Calculated properties

Ti2Pd (P4/nmm) by HSE06 => cell volume (Z = 2) 97.57 Å³
tin monophosphide (P-3m1) by PBEsol => unit-cell volume (Z = 2) 98.99 Å³
TiSiC<sub>2</sub> (R3m) by r2SCAN => cell volume (hexagonal axes) 280.6 Å³, number of formula units Z 6, volume per atom 11.69 Å³
Zr2HfC3 (I4/mmm) by LDA => cell volume V (12 atoms) 147.4 Å³
SrCd<sub>2</sub>Sb<sub>2</sub> (strontium cadmium antimonide) (P-3m1) by MS2 => conventional cell volume 150.4 Å³, number of atoms in the cell 5, volume per atom 30.09 Å³
2H-niobium disulphide (P6<sub>3</sub>/mmc) by rVV10 => conventional cell volume 118.4 Å³, number of atoms in the cell 6
Cd<sub>3</sub>ZnS<sub>2</sub>Se<sub>2</sub> (P3m1) by Stillinger-Weber (force field) => cell volume 199.7 Å³, number of formula units Z 1
PbGe9 (Imm2) by LDA => volume of the conventional unit cell 487.9 Å³, number of atoms in the cell 20
Sn5S3Se2 (R-3m) by r2SCAN => unit cell volume (hexagonal axes, 30 atoms) 767.1 Å³
Fe<sub>2</sub>AsS<sub>3</sub> (P2<sub>1</sub>) by r2SCAN => unit cell volume (12 atoms) 169.7 Å³
CdSbS<sub>2</sub>Br (C2/m) by PBEsol => cell volume V (Z = 4) 477.5 Å³, volume per atom 23.88 Å³
Na5LiCl3Br3 (P1) by r²SCAN+rVV10 => volume of the conventional unit cell (12 atoms) 355.1 Å³
Nb4Sn3 (I4/mmm) by PBEsol => cell volume V 267.9 Å³, number of atoms in the cell 14, volume per atom 19.13 Å³
Mg-Cu-Al compound Mg<sub>3</sub>Cu<sub>4</sub>Al<sub>2</sub> (C2/m) by r2SCAN => unit cell volume (36 atoms) 537.8 Å³, volume per atom 14.94 Å³
PtHfTeSe<sub>6</sub> (P1) by r²SCAN+rVV10 => cell volume V (54 atoms) 1438 Å³
Cu<sub>2</sub>BeGeSe<sub>4</sub> (I-4) by r2SCAN => unit cell volume 324.0 Å³, number of formula units Z 2, volume per atom 20.25 Å³